Calculated properties

1. triclinic Cu<sub>6</sub>OF<sub>11</sub> (space group P1, no. 1): DFT-r2SCAN other spins edge below the valence band top 0.03 eV, other spins edge above the conduction band bottom 0.74 eV
2. triclinic C<sub>11</sub>H<sub>9</sub>Br<sub>3</sub>Cu<sub>2</sub>N<sub>2</sub>O<sub>2</sub> (space group P-1, no. 2): r2SCAN+rVV10 other spins edge below the valence band top 0.03 eV, other spins edge above the conduction band bottom 1.71 eV
3. monoclinic CoAl<sub>4</sub>B<sub>2</sub>O<sub>10</sub> (space group P2<sub>1</sub>/c, no. 14): r2SCAN+U other spins edge below the valence band top 0.27 eV, other spins edge above the conduction band bottom 2.40 eV
4. triclinic Li<sub>4</sub>Sn<sub>3</sub>V<sub>5</sub>O<sub>16</sub> (space group P1, no. 1): r2SCAN+U other spins edge below the valence band top 2.21 eV, other spins edge above the conduction band bottom 0.92 eV
5. monoclinic Ca<sub>2</sub>NiNb<sub>2</sub>O<sub>8</sub> (space group C2/c, no. 15): r2SCAN+U other spins edge below the valence band top 0.27 eV, other spins edge above the conduction band bottom 0.28 eV
6. triclinic TlFe<sub>2</sub>SnCl<sub>8</sub> (space group P1, no. 1): r2SCAN+U+rVV10 other spins edge below the valence band top 0.57 eV, other spins edge above the conduction band bottom 1.59 eV
7. monoclinic Pb<sub>2</sub>VO(SeO<sub>3</sub>)<sub>3</sub> (space group P2<sub>1</sub>/c, no. 14): r2SCAN+U other spins edge below the valence band top 0.76 eV, other spins edge above the conduction band bottom 0.67 eV
8. Cs6MnTe4 (space group P63mc): r2SCAN+rVV10 other spins edge below the valence band top 0.20 eV, other spins edge above the conduction band bottom 0.12 eV
9. Tl2LaMnBr8 (space group P-1): r2SCAN+U+rVV10 other spins edge below the valence band top 0.03 eV, other spins edge above the conduction band bottom 2.77 eV
10. monoclinic RbNaPuS<sub>3</sub> (space group P2<sub>1</sub>/m, no. 11): r2SCAN+rVV10 other spins edge below the valence band top 0.59 eV, other spins edge above the conduction band bottom 1.29 eV
11. monoclinic ZnAl<sub>2</sub>VO<sub>6</sub> (space group C2/c, no. 15): r2SCAN+U other spins edge below the valence band top 1.38 eV, other spins edge above the conduction band bottom 0.77 eV
12. monoclinic Li<sub>3</sub>CeY<sub>2</sub>Te<sub>6</sub> (space group C2/m, no. 12): r2SCAN+rVV10 other spins edge below the valence band top 0.56 eV, other spins edge above the conduction band bottom 0.06 eV
13. triclinic C<sub>8</sub>H<sub>14</sub>CoO<sub>12</sub> (space group P-1, no. 2): r2SCAN+U+rVV10 other spins edge below the valence band top 0.37 eV, other spins edge above the conduction band bottom 0.01 eV
14. triclinic Mn<sub>23</sub>FeO<sub>32</sub> (space group P-1, no. 2): r2SCAN+U other spins edge below the valence band top 0.24 eV, other spins edge above the conduction band bottom 0.03 eV
15. triclinic CoCm<sub>2</sub>(SO<sub>4</sub>)<sub>2</sub>(TeO<sub>3</sub>)<sub>2</sub> (space group P-1, no. 2): r2SCAN+U other spins edge below the valence band top 0.09 eV, other spins edge above the conduction band bottom 0.40 eV
16. RbLi₂CeBr₆ (space group No. 148): r2SCAN+U other spins edge below the valence band top 1.46 eV, other spins edge above the conduction band bottom 0.85 eV